Computed values

Co1 Pd2 Si4 W2 (P3m1) by GGA-PBEsol => unit-cell volume (Z = 1) 134.2 Å³
Cu1 Ga2 S4 (P-3m1) by r²SCAN+rVV10 => cell volume V 136.9 Å³, number of formula units Z 1
Ba1 O3 Pd1 (P63/mmc) by PET-OMat-S (machine-learned potential) => unit cell volume 154.4 Å³, number of atoms in the cell 10
Al1 Br5 S2 Sb2 (P-1) by r²SCAN+D4 => unit cell volume (Z = 2) 667.8 Å³
C1 Ge1 Si1 (Imm2) by GFN1-xTB (tight binding) => unit-cell volume 184.7 Å³, number of formula units Z 4
WSi5C6 (C222) by GFN1-xTB (tight binding) => unit cell volume 284.9 Å³, number of atoms in the cell 24, volume per atom 11.87 Å³
germanium monotelluride (P213) by r²SCAN+rVV10 => unit-cell volume 1695 Å³, number of formula units Z 32
B3 O7 Sc1 Sr1 (Cmme) by r²SCAN => unit-cell volume (Z = 4) 460.3 Å³